First-principles data

* TiV₂Ir intermetallic [P4₂/mmc, #131]: DFT-r2SCAN ρ × λ (worst axis) 15.3 ×10⁻¹⁶ Ω m²
* Ta₂Co intermetallic [I4/mcm, #140], +2% biaxial strain in the (110) plane: PET-OMAD-S (machine-learned potential) minimum optical phonon frequency ω_min at the Γ point (imaginary modes negative) 90.71 cm^-1
* tetragonal TiAl(101)/orthorhombic OsSb₂(010) interface: r2SCAN+rVV10 (remark: this method failed a lab check: work of separation) ideal work of separation (W_sep) 2.37 J/m2
* Sr(NH2)2 [P21/c]: DFT-r2SCAN stiffness coefficient c46 14.3 GPa